{"compound": "TlAuS2", "space_group": "Pmna", "method": "DFT (r2SCAN)", "unit cell volume (16 atoms) [Å³]": 406.6}
{"compound": "orthorhombic PtPd", "space_group": "#59", "method": "hybrid DFT (HSE06)", "unit cell volume (Z = 2) [Å³]": 59.81}
{"compound": "rhombohedral SrAgCuZn", "space_group": "#160", "method": "r²SCAN+D3(BJ)-ATM", "unit cell volume (hexagonal axes, Z = 3) [Å³]": 264.8}
{"compound": "hexagonal Ca₂Zn₃Al", "space_group": "#194", "method": "r²SCAN+D4", "unit cell volume (12 atoms) [Å³]": 235.8}
{"compound": "rhombohedral SrPdCuZn", "space_group": "#160", "method": "DFT (r2SCAN)", "unit cell volume (hexagonal axes) [Å³]": 257.0, "number of formula units Z": 3}
{"compound": "MnGaGe", "space_group": "P4/nmm", "method": "hybrid DFT (HSE06)", "unit cell volume [Å³]": 104.1, "number of formula units Z": 2}
{"compound": "monoclinic NbSnSe₄", "space_group": "#12", "method": "optB88-vdW", "unit cell volume (Z = 2) [Å³]": 310.1}
{"compound": "Sc3NiAl3B2", "space_group": "P-62m", "method": "DFT (r2SCAN)", "unit cell volume [Å³]": 127.4, "number of formula units Z": 1}
{"compound": "monoclinic Zr₃SnSe₂Te₆", "space_group": "#10", "method": "rev-vdW-DF2", "unit cell volume (Z = 1) [Å³]": 356.4, "volume per atom [Å³]": 29.70}
{"compound": "β-indium monoselenide", "space_group": "#194", "method": "PBE+D3", "unit cell volume (8 atoms) [Å³]": 243.1}
{"compound": "TaWO4", "space_group": "Cmmm", "method": "DFT (PBE)", "unit cell volume [Å³]": 138.9, "number of formula units Z": 2}
{"compound": "orthorhombic InGa₄P₂As₃", "space_group": "#44", "method": "GFN1-xTB (tight binding)", "unit cell volume (20 atoms) [Å³]": 471.9, "volume per atom [Å³]": 23.59}